DFT results

compound, space group, system, functional, result, experiment
zincite (ZnO), -, temperature: 300, "Boltzmann equation in PET-MAD, on a structure that the potential relaxed and DFT didn't", share of the lattice thermal conductivity that is tunnelling between modes at 300 K by the Boltzmann equation in a learned potential 0.21 %; share of the heat-carrying phonons' scattering that is by four-phonon collisions at 300 K by the Boltzmann equation in a learned potential 13.9 %; free path beyond which half of the heat is carried at 300 K by the Boltzmann equation in a learned potential 131.3 nm; lattice thermal conductivity along a at 300 K by the Boltzmann equation in a learned potential 51.00 W/(m K); lattice thermal conductivity along b at 300 K by the Boltzmann equation in a learned potential 51.00 W/(m K); lattice thermal conductivity along c at 300 K by the Boltzmann equation in a learned potential 60.39 W/(m K), "thermal conductivity 60 W/(m K) (wurtzite, in the basal plane), thermal conductivity 54 W/(m K) (single crystal, along c, 300 K)"
RhNb, Pmma, "neutral vacant Rh site (Va_Rh), Wyckoff 2f, x = 0.25, y = 0.5, z = 0.53, rhodium-rich growth conditions", r²SCAN, unrelaxed formation energy 3.17 eV; change of net moment 0.0 μB, -